Simulation summary

formula; symmetry; method; remark; magnetic moment [μB/formula unit]
IrOsTa; Imm2, #44; r2SCAN meta-GGA; the magnetic order is undecided; 0.17
Ca2ZrSi4O12; P21/m; r2SCAN meta-GGA; -; 0.00
Hg3Ca; P63/mmc, #194; r2SCAN+rVV10; -; 0.00
YBa2O4; I4/mmm, #139; r2SCAN meta-GGA; -; 1.00
Be2C3N6H3(NH2); P1, #1; DFT (PBE); -; 0.00
FeMgTe2; P-4m2, #115; HSE06 hybrid DFT; not the ground state; 4.0
RhAuMnHf; F-43m, #216; PBEsol+SOC; another spin order may be lower; 4.40
matlockite-type lead fluoride iodide; -; r2SCAN+rVV10; -; 0.00
Mn7Br13; P3, #143; r2SCAN+U+rVV10; -; 24.0
NiFe2W; P4/mmm, #123; r2SCAN meta-GGA; -; 2.03
Al17La2; R-3m, #166; r2SCAN meta-GGA; -; 0.00
EuLa3O4Cl4; Pmm2, #25; r2SCAN meta-GGA; -; 6.0
RuCrCoGa; F-43m; r2SCAN+rVV10; other calculations of this phase find no net moment; 2.14
HgCa3N; Pm-3m, #221; r2SCAN meta-GGA; -; 0.00
β-cristobalite silicon(IV) oxide; Fd-3m, #227; HSE06 hybrid DFT; -; 0.00
Os2K2O9; C2/c, #15; r2SCAN meta-GGA; -; 0.00
GeSb4Se4; P-3m1, #164; r2SCAN meta-GGA; -; 0.00
Cs2KAmBr6; Fm-3m; r2SCAN+rVV10; -; 6.0
Al2FeBa2O6; C2/m, #12; PBE+U; -; 0.00
CoMgLi2N2; R3m, #160; HSE06 hybrid DFT; not the ground state; 3.0
hexagonal diyttrium dioxide sulfide; -; rev-vdW-DF2; -; 0.00
V2TiZrO8; P1, #1; HISS; another spin order may be lower; 2.00
PuSb; Fm-3m; DFT-LDA; other calculations of this phase find no net moment; 5.00
RhCo3; P-6m2; DFT-LDA; -; 5.15